* Rh6Sn6SbS5 in #2, intermediate pair: r2SCAN+rVV10 (remark: doubtful) pair association energy (negative favors association) 0.178 eV
* Ag9Cu9Al16In2 in Cm, middle pair: hybrid DFT (HSE06) (remark: doubtful: it includes the strain energy of another functional's geometry) pair association energy (negative favors association) -0.081 eV
* FeW7B4 in #12, dopants close together: r2SCAN+rVV10 (remark: doubtful: it includes the strain energy of another functional's geometry) pair association energy (negative favors association) 0.007 eV
* Sr3Ag3Zn7Ga in #2, intermediate pair: hybrid DFT (HSE06) (remark: doubtful: it includes the strain energy of another functional's geometry) pair association energy (negative favors association) 0.014 eV
* ordered Ge1.5Si15.5Ga in #42, dopants on mutually distant sites: DFT-LDA (remark: doubtful: it includes the strain energy of another functional's geometry) pair association energy (negative favors association) 0.055 eV
* Ti4In9Hg in #6, dopants on mutually distant sites: PET-MAD-S 1.6 (machine-learned potential) pair association energy (negative favors association) 0.067 eV
* Y7Sc7Te2Se12 in P1, close pair: PET-MAD-S 1.6 (machine-learned potential) (remark: doubtful: the cell, or its vacuum, may be too small for this result) pair association energy (negative favors association) -0.032 eV
* Ta6SbAs8P3 in #1, dopants close together: OFR2 (remark: doubtful: it includes the strain energy of another functional's geometry) pair association energy (negative favors association) -0.046 eV
* Li3Ta3O8N in #1, intermediate pair: DFT (PBEsol) (remark: doubtful: the reference from which the result counts may be unsound) pair association energy (negative favors association) -1.520 eV